First-principles data

According to HSE06, migration of the N interstitial in titanium dioxide (space group No. 141) (anatase, charge state +3) has an energy barrier for three-dimensional migration of 1.75 eV.

According to HSE06, migration of the Co interstitial in gallium oxide (space group No. 12) (β-phase, charge state +3) (remark: r2SCAN's barrier changed by -0.31 eV from the smaller supercell to the larger, so it may not be converged in the cell's size; At the highest saddle the closed shell isn't the lowest electronic state; If the spin changes on the way, to 4 unpaired electrons, the barrier in r2SCAN in the smaller cell could be as low as 1.05 eV; In r2SCAN, in the smaller cell, this record's own spin lies at only 0.96 eV at the highest saddle of the path with 4 unpaired electrons; If the spin changes on the way, to 2 unpaired electrons, the barrier in r2SCAN could be as low as 0.83 eV; If the spin changes on the way, to 2 unpaired electrons, the barrier in HSE06 could be as low as 0.78 eV; In r2SCAN, in the smaller cell, this record's own spin lies at only 0.80 eV at the highest saddle of the path with 2 unpaired electrons) has a migration barrier height along [0 1 0] of 1.86 eV.

At the r²SCAN on a learned potential's paths level, Ni migration by the vacancy mechanism in L12 FeNi3 (space group Pm-3m) (path: the easiest) shows a migration energy of 1.37 eV.

At the HSE06 on a learned potential's paths level, S vacancy hopping in BiSbS3 (space group No. 62) (ion charge: -2, path: the easiest) shows a migration energy of 0.56 eV.